Simulation summary

r²SCAN and r²SCAN+rVV10 run on AsOF in P2₁ (remark: signs depend on the cell's orientation) finished: purely electronic Pockels coefficient r52 = -0.09 pm/V, purely electronic Pockels coefficient r63 = -0.08 pm/V, purely electronic Pockels coefficient r12 = -0.10 pm/V, purely electronic Pockels coefficient r43 = 0.15 pm/V, purely electronic Pockels coefficient r41 = -0.08 pm/V, purely electronic Pockels coefficient r22 = 0.07 pm/V
r²SCAN run on CdC₇H₂O₆·3H₂O in P1 (remark: signs depend on the cell's orientation) finished: purely electronic Pockels coefficient r33 = -1.33 pm/V, purely electronic Pockels coefficient r22 = 0.71 pm/V, purely electronic Pockels coefficient r13 = 0.00 pm/V, purely electronic Pockels coefficient r53 = -0.22 pm/V, purely electronic Pockels coefficient r32 = 0.16 pm/V, purely electronic Pockels coefficient r23 = 0.13 pm/V
r²SCAN run on half-Heusler TiIrSb in F4̄3m (remark: signs depend on the cell's orientation) finished: purely electronic Pockels coefficient r41 = 0.26 pm/V
r²SCAN and r²SCAN+rVV10 run on Ba₄As₂O in I4mm (remark: signs depend on the cell's orientation) finished: purely electronic Pockels coefficient r51 = 1.30 pm/V, purely electronic Pockels coefficient r33 = -2.24 pm/V, purely electronic Pockels coefficient r13 = 1.25 pm/V
r²SCAN run on Bi12TiO20 in I23 (remark: signs depend on the cell's orientation) finished: purely electronic Pockels coefficient r41 = 0.65 pm/V
r²SCAN run on wurtzite magnesium sulfide in P6₃mc (remark: signs depend on the cell's orientation) finished: purely electronic Pockels coefficient r33 = 0.15 pm/V, purely electronic Pockels coefficient r13 = 0.16 pm/V, purely electronic Pockels coefficient r51 = 0.16 pm/V
r²SCAN run on Sm3WO6(BO3) in P63 (remark: signs depend on the cell's orientation) finished: purely electronic Pockels coefficient r33 = 0.28 pm/V, purely electronic Pockels coefficient r41 = 0.00 pm/V, purely electronic Pockels coefficient r51 = -0.07 pm/V, purely electronic Pockels coefficient r13 = -0.07 pm/V
r²SCAN run on BaAl(BO3)F2 in P-62c (remark: signs depend on the cell's orientation) finished: purely electronic Pockels coefficient r11 = -0.55 pm/V